[r²SCAN] YAg₆Zn₆ in Immm: energy above hull = 4 meV/atom, cohesive energy = 2.49 eV/atom, states at Fermi level = 0.35 per eV per atom, unenhanced Sommerfeld coefficient = 10.8 mJ/(mol K²), density = 8.70 g/cm³
[r²SCAN] ZrTiCu₂Ge₄ in P4mm: energy above hull = 15 meV/atom, cohesive energy = 4.63 eV/atom, states at Fermi level = 0.44 per eV per atom, unenhanced Sommerfeld coefficient = 8.32 mJ/(mol K²), density = 7.37 g/cm³
[r²SCAN] Ga₅Al in Cmmm: energy above hull = 131 meV/atom, cohesive energy = 2.83 eV/atom, states at Fermi level = 0.33 per eV per atom, unenhanced Sommerfeld coefficient = 4.68 mJ/(mol K²), density = 5.98 g/cm³
[r2SCAN+U+rVV10] Cu₂CrBr₆ in C2/c: energy above hull = 62 meV/atom, states at Fermi level = 0.18 per eV per atom, unenhanced Sommerfeld coefficient = 3.69 mJ/(mol K²), density = 4.72 g/cm³